We ran SOGGA11 on Si<sub>2</sub>GeSn [Pmm2] and found that its energy of formation is 0.09 eV per atom.
We ran r²SCAN+rVV10 on Na<sub>4</sub>Ge<sub>2</sub>Se<sub>5</sub> (123) [P-1] (terminated by 0.5 Se (out of Na<sub>4</sub>Se<sub>5</sub>), with Ge, Na<sub>4</sub>Se<sub>4.5</sub> (out of Na<sub>4</sub>Se<sub>5</sub>) and Ge beneath) and found that its outer atoms move out from slab middle (Se) is 0.17 Å.
When InSbTe<sub>3</sub> [R3m] is calculated with r²SCAN+rVV10, the electrons per atom (filled shells, In 5s) is 1.1, the band centre from the valence band top (filled shells, In 5s) is -5.97 eV, the electrons per atom (filled shells, In 5p) is 1.8, the electrons per atom (filled shells, Sb 5s) is 1.9, the band centre from the valence band top (filled shells, Sb 5s) is -9.09 eV and the electrons per atom (filled shells, Sb 5p) is 2.8.
We ran r2SCAN on intermetallic Th<sub>2</sub>Ag [I4/mcm] and found that its mean Bader charge (Th) is 0.56 e and its mean Bader charge (Ag) is -1.12 e.